Calculated properties

Compound, Symmetry, Method, Result
Sr3Zn4Si2, C2/m, r2SCAN, volume of the unit cell (Z = 2) 435.4 Å³
LaO, Fm-3m, PET-OMAD-S (machine-learned potential), volume of the unit cell 134.8 Å³; number of atoms in the cell 8; volume per atom 16.85 Å³